DFT results

According to a learned potential, harmonic, on a structure that the potential relaxed and DFT didn't, fluorite CdF2 (Fm-3m) has a ratio of the lowest phonon gap's upper edge to its lower (1 if there is no gap) by a learned potential of 1, a zero-point energy by a learned potential of 42.9 meV per atom and a vibrational entropy at 298 K by a learned potential of 81.0 J/(mol K). Experiment gives it a standard entropy of 77.4 J/(mol K) (single crystal, 298 K).
At the r2SCAN+rVV10 level, a-SiC$_{1.857}$ (density 2.462 g/cm³) (remark: a learned potential made the glass) shows a vibrational entropy at 300 K of 1.20 k_B per atom and a zero-point energy of 115 meV/atom.
According to DFT-r2SCAN, BaGd$_{2}$PtO$_{5}$ (P4/mbm) has a vibrational entropy (50 K) of 23.4 J/(mol K), a vibrational entropy (100 K) of 77.4 J/(mol K), a vibrational entropy (200 K) of 171.0 J/(mol K), a vibrational entropy (298 K) of 242.1 J/(mol K), a vibrational entropy (600 K) of 384.3 J/(mol K) and a vibrational entropy (1000 K) of 495.0 J/(mol K).
At the DFT-r2SCAN level, MgBe$_{2}$S$_{3}$ (Cc) shows a lowest optical phonon at the zone centre (negative if imaginary) of 122.2 cm⁻¹, a mean linear thermal expansion coefficient at 300 K of 6.120 10⁻⁶/K, a mean Grüneisen parameter at 300 K of 0.781, a heat capacity at constant pressure at 300 K of 118.50 J/(mol K) and an entropy at 298.15 K of 110.34 J/(mol K).
According to DFT-r2SCAN, MgMnSc$_{4}$S$_{8}$ (R3m) has a vibrational entropy (50 K) of 28 J/(mol K), a vibrational entropy (100 K) of 106 J/(mol K), a vibrational entropy (200 K) of 266 J/(mol K), a vibrational entropy (298 K) of 385 J/(mol K), a vibrational entropy (600 K) of 616 J/(mol K) and a vibrational entropy (1000 K) of 791 J/(mol K).
At the r2SCAN+rVV10 level, Sr$_{2}$GaSiP (P2$_{1}$/m) shows an isochoric heat capacity (50 K) of 41.5 J/(mol K), an isochoric heat capacity (100 K) of 80.0 J/(mol K), an isochoric heat capacity (200 K) of 108.5 J/(mol K), an isochoric heat capacity (298 K) of 116.5 J/(mol K), an isochoric heat capacity (600 K) of 122.5 J/(mol K) and an isochoric heat capacity (1000 K) of 124.0 J/(mol K).
According to PBEsol+DMFT, Nb$_{2}$Fe$_{3}$Co (P6$_{3}$/mmc) has an electronic heat capacity coefficient γ of 36.222 mJ/(mol K²).
According to DFT-r2SCAN, Pd$_{2}$PtAg$_{9}$ (P4/mmm) has an energy above hull of 11 meV/atom, a cohesive energy of 3.36 eV/atom, a states at Fermi level of 0.29 per eV per atom, an unenhanced Sommerfeld coefficient of 8.3 mJ/(mol K²), a density of 11.49 g/cm³ and a formation energy with spin-orbit coupling of -0.046 eV/atom.